{"formula": "Ge3Sb2Se2Te4", "sg": "No. 160", "xc": "rVV10", "unit cell volume (hexagonal axes) [Å³]": 980.4, "number of atoms in the cell": 33, "volume per atom [Å³]": 29.71}
{"formula": "hafnium silicon telluride (HfSiTe)", "sg": "No. 129", "xc": "r2SCAN meta-GGA", "cell volume [Å³]": 138.0, "number of atoms in the cell": 6, "volume per atom [Å³]": 23.00}
{"formula": "As5GaSe6Te3", "sg": "No. 156", "xc": "rev-vdW-DF2", "cell volume [Å³]": 365.8, "number of atoms in the cell": 15}
{"formula": "BaLaCr2O8", "sg": "C2", "xc": "r2SCAN+U", "unit-cell volume [Å³]": 440.2, "number of atoms in the cell": 24}
{"formula": "chalcopyrite CuS2Tl", "xc": "r2SCAN meta-GGA", "unit cell volume [Å³]": 355.9, "number of formula units Z": 4, "volume per atom [Å³]": 22.24}
{"formula": "dibasic strontium phosphate (SrHPO4)", "sg": "No. 1", "xc": "HSE06 hybrid DFT", "unit cell volume [Å³]": 348.3, "number of formula units Z": 4}
{"formula": "C7Si4Zr3", "sg": "No. 160", "xc": "SevenNet-0 (machine-learned potential)", "conventional cell volume (hexagonal axes, 42 atoms) [Å³]": 541.5}
{"formula": "Sc2Cl2I3Br", "sg": "P1", "xc": "rVV10", "volume of the conventional unit cell [Å³]": 271.8, "number of formula units Z": 1}
{"formula": "lanthanum orthotantalate (LaTaO4)", "sg": "No. 115", "xc": "SevenNet-l3i5 (machine-learned potential)", "unit cell volume (Z = 1) [Å³]": 76.65, "volume per atom [Å³]": 12.78}
{"formula": "C3Si2W", "sg": "No. 156", "xc": "r2SCAN meta-GGA", "volume of the conventional unit cell [Å³]": 67.19, "number of formula units Z": 1, "volume per atom [Å³]": 11.20}
{"formula": "AlLa", "sg": "No. 221", "xc": "DFT (PBE)", "cell volume (Z = 1) [Å³]": 55.06}
{"formula": "C9H14Cl6N2O4", "sg": "No. 4", "xc": "r2SCAN+rVV10", "unit cell volume (70 atoms) [Å³]": 802.2}
{"formula": "monoclinic molybdenum(IV) oxide", "sg": "No. 14", "xc": "AM05", "unit cell volume (Z = 4) [Å³]": 130.1, "volume per atom [Å³]": 10.84}
{"formula": "CoLiPbZr", "sg": "No. 129", "xc": "DFT (PBEsol)", "volume of the conventional unit cell [Å³]": 131.9, "number of atoms in the cell": 8}
{"formula": "CoFeNiPt", "sg": "No. 47", "xc": "DFT (PBE)", "unit cell volume [Å³]": 49.83, "number of formula units Z": 1, "volume per atom [Å³]": 12.46}
{"formula": "BFe4Pd5", "sg": "No. 8", "xc": "r2SCAN meta-GGA", "unit-cell volume (Z = 2) [Å³]": 266.4, "volume per atom [Å³]": 13.32}
{"formula": "LiCaN", "sg": "Pnma", "xc": "r2SCAN meta-GGA", "conventional cell volume [Å³]": 169.3, "number of atoms in the cell": 12}
{"formula": "Co3GeLa2", "sg": "No. 166", "xc": "DFT (PBEsol)", "volume of the conventional unit cell (hexagonal axes, Z = 3) [Å³]": 292.8, "volume per atom [Å³]": 16.27}
{"formula": "CMgTi2", "sg": "No. 166", "xc": "DFT (PBEsol)", "volume of the unit cell (hexagonal axes) [Å³]": 180.3, "number of atoms in the cell": 12}
{"formula": "Ba4Cl2I3N", "sg": "No. 1", "xc": "r2SCAN+rVV10", "volume of the unit cell (10 atoms) [Å³]": 382.0, "volume per atom [Å³]": 38.20}
{"formula": "Ag2AuIn", "sg": "P4/mmm", "xc": "SCAN+rVV10", "volume of the unit cell (Z = 1) [Å³]": 71.16}
{"formula": "Be4MgSSe4", "sg": "No. 160", "xc": "DFT (PBEsol)", "volume of the unit cell (hexagonal axes) [Å³]": 539.1, "number of atoms in the cell": 30}
{"formula": "Ag3Sn", "sg": "No. 194", "xc": "r2SCAN meta-GGA", "unit cell volume [Å³]": 150.8, "number of formula units Z": 2, "volume per atom [Å³]": 18.85}
{"formula": "ZrTiN2", "sg": "P4/mmm", "xc": "DFT-LDA", "cell volume [Å³]": 41.67, "number of atoms in the cell": 4}
{"formula": "O6PScSr2", "sg": "No. 225", "xc": "r2SCAN meta-GGA", "unit cell volume (Z = 4) [Å³]": 443.3}
{"formula": "C12Cl8N4O2", "sg": "No. 12", "xc": "rVV10", "cell volume (Z = 2) [Å³]": 806.8}
{"formula": "jadeite-type AlGe2NaO6", "xc": "r2SCAN meta-GGA", "cell volume V (Z = 4) [Å³]": 442.4}
{"formula": "ordered Rb0.75Li0.25BeAs", "sg": "No. 164", "xc": "r2SCAN+rVV10", "unit cell volume (12 atoms) [Å³]": 260.2, "volume per atom [Å³]": 21.68}
{"formula": "Al3MoSc2", "sg": "No. 166", "xc": "r2SCAN-L", "unit-cell volume (hexagonal axes, 18 atoms) [Å³]": 321.6}
{"formula": "Sc5Pt4Si", "sg": "P4/mmm", "xc": "r2SCAN meta-GGA", "volume of the conventional unit cell [Å³]": 178.6, "number of atoms in the cell": 10}
{"formula": "YInFe2O6", "sg": "R32", "xc": "DFT (PBEsol)", "volume of the conventional unit cell (hexagonal axes) [Å³]": 311.0, "number of formula units Z": 3, "volume per atom [Å³]": 10.37}
{"formula": "Ta3Ti", "sg": "No. 225", "xc": "r2SCAN meta-GGA", "unit cell volume [Å³]": 285.8, "number of atoms in the cell": 16}